First-principles data

In2Te2Se [#9] by r2SCAN and r2SCAN+rVV10 => refractive index nb (E ∥ b) 2.804, refractive index n for polarisation along θ = 44° from z, φ = 0° from x 2.835, refractive index n for polarisation along θ = 46° from z, φ = 180° from x 2.888